First-principles data

r2SCAN+rVV10 with HSE06 band edges gives a bilayer with WSeTe on top of ZrSSe (remark: unreliable, as it has next to no gap) a barrier height for electrons going from ZrSSe to WSeTe of 1.370 eV.

r2SCAN+rVV10 with HSE06 band edges gives MoSTe on MoS2 a barrier height for electrons going from MoS2 to MoSTe of 0.806 eV.

r2SCAN+rVV10 with HSE06 band edges predicts that Mo0.5W0.5S2 on MoSe2 has a barrier height for electrons going from MoSe2 to Mo0.5W0.5S2 of -0.217 eV.

r2SCAN+rVV10 with HSE06 band edges gives a bilayer with W0.5Mo0.5Te2 on top of MoSeS a barrier height for electrons going from MoSeS to W0.5Mo0.5Te2 of 0.630 eV.